DFT results

At the r2SCAN level, BaCuPt4Sn2 [R-3m, no. 166] (remark: metallic, and in good metals electrons carry most of the heat) shows a bulk over shear modulus of 3.92, a longitudinal sound speed of 3.27 km/s, a transverse sound speed of 1.43 km/s, a mean sound speed of 1.61 km/s, a Debye temperature of 175 K and a minimum lattice thermal conductivity of 0.45 W/(m K).
According to r2SCAN, CuLaNi2 [R-3m, no. 166] has a bulk over shear modulus of 3.52, a longitudinal sound speed of 4.30 km/s, a transverse sound speed of 1.95 km/s, a mean sound speed of 2.20 km/s, a Debye temperature of 262 K and a minimum lattice thermal conductivity of 0.73 W/(m K).
According to r2SCAN, LaMn2Pt3 [P6/mmm, no. 191] (remark: metallic, and in good metals electrons carry most of the heat) has a bulk over shear modulus of 2.05, a longitudinal sound speed of 4.35 km/s, a transverse sound speed of 2.37 km/s, a mean sound speed of 2.64 km/s, a Debye temperature of 297 K and a minimum lattice thermal conductivity of 0.72 W/(m K).
At the r2SCAN level, Ba2GeO10Si3 [P21, no. 4] shows a bulk over shear modulus of 1.65, a longitudinal sound speed of 5.00 km/s, a transverse sound speed of 2.89 km/s, a mean sound speed of 3.21 km/s, a Debye temperature of 384 K and a minimum lattice thermal conductivity of 0.97 W/(m K).